DFT results

Formula, Symmetry, Theory, Remark, Result
K3LiMgP14, P1, LAK, -, cell volume V 516.2 Å³; number of atoms in the cell 19
TaPd12Al3, #123, r2SCAN, -, cell volume V (Z = 1) 235.2 Å³
Ta2W2Mo3, C2/m, PBEsol, -, cell volume V 224.3 Å³; number of formula units Z 2
barium diselenide, #140, PBEsol, -, cell volume V 362.8 Å³; number of formula units Z 4
LiCoP2O7, #5, r2SCAN+U, -, cell volume V 227.9 Å³; number of formula units Z 2; volume per atom 10.36 Å³
Ta3VPt4, #139, r2SCAN, -, cell volume V 250.1 Å³; number of formula units Z 2
CuInXeBr4, R-3m, r2SCAN+rVV10, -, cell volume V (hexagonal axes) 1599 Å³; number of atoms in the cell 42
ZrIr2Si3, #139, SevenNet-l3i5 (machine-learned potential), -, cell volume V 395.1 Å³; number of atoms in the cell 24
Hg2AlBiO6, #146, MACE-MPA-0 (machine-learned potential), -, "cell volume V (hexagonal axes, 30 atoms) 405.1 Å³; volume per atom 13.50 Å³"
HfMnSn2, I4/mmm, r2SCAN, -, cell volume V 665.6 Å³; number of atoms in the cell 32; volume per atom 20.80 Å³
Co3Cu3Sn2, #38, PBEsol, -, cell volume V 206.5 Å³; number of formula units Z 2
PrAuPb, P63mc, r2SCAN, doubtful: the cell isn't fully relaxed, cell volume V (6 atoms) 162.1 Å³; volume per atom 27.02 Å³